First-principles data

formula, space group, method, "CBM spin splitting (G0W0+SOC, HSE06 starting point) [eV]", G0W0(HSE06) quasiparticle gap including SOC [eV], "energy of the lowest unoccupied d state above the CBM (G0W0 on HSE06, with SOC) [eV]"
MgMo2O5, Cmcm, spin-polarised G₀W₀@HSE06 (with r2SCAN+U's spin-orbit coupling added), 0.00, 2.42, 0.00